{"compound": "SrNb2O4", "space_group": "Pbcm", "system": "at 300 K", "method": "r2SCAN meta-GGA", "lattice thermal conductivity (kL) [W/m-K]": 21, "lattice thermal conductivity without isotope scattering [W/m-K]": 21, "lattice contribution to the thermal conductivity with 100 nm grains [W/m-K]": 14, "lattice heat diffusivity [mm²/s]": 8.9, "CV [MJ/(m³ K)]": 2.36, "heat-capacity-weighted relative anharmonic linewidth (% of phonon frequency)": 0.48}
{"compound": "HgC12N6H8Br2", "space_group": "P-1", "method": "r2SCAN + spin-orbit coupling", "remark": "The undoped crystal's own electrons and holes change the coefficient by 10 μV/K or more up to 10¹⁸ per cm³ at 900 K, and the second set's often at heavier doping and lower temperature too. Those values hang on the gap, and on giving electrons and holes the same relaxation time. r2SCAN usually makes a gap too narrow. HSE06 gives these bands a gap of 2.51 eV", "intrinsic Seebeck coefficient at 900 K [μV/K]": 357}
{"compound": "breyite (CaSiO3)", "space_group": "P-1", "system": "(1 0 0) slab, terminated by O (out of CaO), with O, Ca (out of CaO) and SiO beneath", "method": "r2SCAN meta-GGA", "occupied surface-state energy relative to the VBM [eV]": 1.00, "energy separation of unfilled surface states below the conduction-band bottom [eV]": 0.26, "directionally averaged tensile surface stress [N/m]": 1.1}
{"compound": "Mn1 P1 Se3", "space_group": "R-3", "system": "at 600 K", "method": "r2SCAN+rVV10", "median group velocity of heat-carrying phonons along the direction of lowest thermal conductivity [km s⁻¹]": 1.4, "median heat-carrier lifetime in the least thermally conductive direction [ps]": 17}
{"compound": "O5 Si1 Sn1 Sr1", "space_group": "C2/c", "system": "CB electrons", "method": "r2SCAN + spin-orbit coupling", "S at carrier concentration 1e+18 cm⁻³ and T = 900 K [μV/K]": -531, "S at carrier concentration 1e+19 cm⁻³ and T = 900 K [μV/K]": -335, "S at carrier concentration 1e+20 cm⁻³ and T = 900 K [μV/K]": -154}
{"compound": "double perovskite Sr2AlTaO6", "space_group": "Fm-3m", "system": "positive charge carriers (holes)", "method": "r2SCAN + spin-orbit coupling", "S at carrier concentration 1e+18 cm⁻³ and T = 300 K [μV/K]": 712, "S at carrier concentration 1e+19 cm⁻³ and T = 300 K [μV/K]": 514, "S at carrier concentration 1e+20 cm⁻³ and T = 300 K [μV/K]": 319, "S at carrier concentration 1e+21 cm⁻³ and T = 300 K [μV/K]": 145}
{"compound": "SrIrPd", "space_group": "Imma", "method": "HSE06 hybrid DFT", "theoretical bandgap [eV]": 0.0}
{"compound": "C1 Pb2", "space_group": "I-4m2", "method": "PET-OMat-S (machine-learned potential)", "average volume per atom [Å3/atom]": 26}
{"compound": "Cl8 Cs1 Na1 V2", "space_group": "R-3", "method": "r2SCAN+U+rVV10", "convex hull distance ΔE_hull [meV atom⁻¹]": 82, "ρ [g/cm3]": 2.67}
{"compound": "Mg7Ga4", "space_group": "P-6m2", "method": "r2SCAN meta-GGA", "interband contribution to ε2 at 3 eV": 14, "interband contribution to ε2 at 5 eV": 2.1}
{"compound": "C30H40FeN2S6", "space_group": "P-1", "method": "r2SCAN+rVV10 shifted to the HSE06 gap", "refractive index n (λ → ∞)": 1.89, "high-frequency relative permittivity": 3.56, "refractive index n (λ = 589 nm)": 2.00, "birefringence in the long-wavelength limit": 0.307, "optical anisotropy Δn (589 nm)": 0.541, "energy at which direct absorption first reaches 1 per micrometre [eV]": 1.67}
{"compound": "As1 La4 P2", "space_group": "Cmcm", "method": "r2SCAN+rVV10", "La–P nearest-neighbor distance [Å]": 2.86, "La–As nearest-neighbor distance [Å]": 3.02}
{"compound": "Cu2 Li2 N2 Sr1", "space_group": "I4_1/amd", "method": "HSE06 hybrid DFT", "theoretical bandgap [eV]": 0.9}
{"compound": "Cd1 Na4 O8 Pt3", "space_group": "C2/m", "method": "r2SCAN meta-GGA", "convex hull distance ΔE_hull [meV atom⁻¹]": 56, "atomization energy per atom [eV atom⁻¹]": 4.01, "ρ [g/cm3]": 7.80, "formation energy per atom including spin-orbit coupling [eV atom⁻¹]": -1.193}
{"compound": "kotulskite (PdTe)", "method": "r2SCAN meta-GGA", "plasma energy ħω_p [eV]": 5.7, "root-mean-square Fermi velocity [×10⁶ m/s]": 0.61, "ω_log [meV]": 9.4, "coupling-weighted RMS phonon energy [meV]": 11, "λ⟨(ħω)²⟩ [meV²]": 97, "phonon energy at 50% of the integrated e-ph coupling strength λ [meV]": 9.8}
{"compound": "Cl2 H8 Mn1 N4", "space_group": "C2/m", "method": "r2SCAN+rVV10", "convex hull distance ΔE_hull [meV atom⁻¹]": 145, "atomization energy per atom [eV atom⁻¹]": 3.45, "ρ [g/cm3]": 2.19}